Compound, Space group, Functional, Result, measured
LiTlHg2Br6, C2/c, r2SCAN+rVV10, energy above hull (E_hull) 79 meV atom⁻¹; cohesive energy of the solid 2.23 eV per atom; volumetric mass density 5.48 g/cm^3; formation energy per atom including spin-orbit coupling -0.774 eV per atom, -
monoclinic sodium strontium tungsten oxide Na3Sr2WO6, C2/m, r2SCAN+U, energy above hull (E_hull) 69 meV atom⁻¹; volumetric mass density 5.15 g/cm^3, -
triclinic SnAsI5, P-1, r2SCAN+rVV10, energy above hull (E_hull) 10 meV atom⁻¹; cohesive energy of the solid 2.30 eV per atom; volumetric mass density 5.05 g/cm^3; formation energy per atom including spin-orbit coupling -0.316 eV per atom, -
beta-InSe, P6_3/mmc, r2SCAN+rVV10, energy above hull (E_hull) 0.0 meV atom⁻¹; cohesive energy of the solid 3.33 eV per atom; volumetric mass density 5.44 g/cm^3, density = 5.55 g/cm³ (hexagonal)
triclinic CoRe2O8·4H2O, P-1, r2SCAN+U+rVV10, energy above hull (E_hull) 0.0 meV atom⁻¹; volumetric mass density 4.16 g/cm^3; formation energy per atom including spin-orbit coupling -1.392 eV per atom, Co(ReO4)2(H2O)4 (phase not stated): density = 3.9 g/cm³
cubic Ta2Ga2Cu3CaO12, Pn-3, r²SCAN, energy above hull (E_hull) 47 meV atom⁻¹; cohesive energy of the solid 5.66 eV per atom; volumetric mass density 7.40 g/cm^3; formation energy per atom including spin-orbit coupling -2.185 eV per atom, -
tetragonal In3IBr2, I4/mmm, r2SCAN+rVV10, energy above hull (E_hull) 82 meV atom⁻¹; cohesive energy of the solid 2.65 eV per atom; volumetric mass density 4.71 g/cm^3; formation energy per atom including spin-orbit coupling -0.575 eV per atom, -
orthorhombic K2B2S5, Pnma, r2SCAN+rVV10, energy above hull (E_hull) 9 meV atom⁻¹; cohesive energy of the solid 4.22 eV per atom; volumetric mass density 1.96 g/cm^3, -
triclinic thallium uranium iodide Tl3UI7, P1, r2SCAN+U, energy above hull (E_hull) 67 meV atom⁻¹; volumetric mass density 5.48 g/cm^3, -
monoclinic C6H5O3PSn, Cc, r2SCAN+rVV10, energy above hull (E_hull) 118 meV atom⁻¹; cohesive energy of the solid 5.20 eV per atom; volumetric mass density 2.49 g/cm^3; formation energy per atom including spin-orbit coupling -0.605 eV per atom, -
triclinic PuAgH2Cl8, P-1, r2SCAN+rVV10, energy above hull (E_hull) 33 meV atom⁻¹; cohesive energy of the solid 3.05 eV per atom; volumetric mass density 3.67 g/cm^3; formation energy per atom including spin-orbit coupling -1.228 eV per atom, -
triclinic FeLi3HP2O8, P-1, r2SCAN+U, energy above hull (E_hull) 30 meV atom⁻¹; volumetric mass density 3.13 g/cm^3, -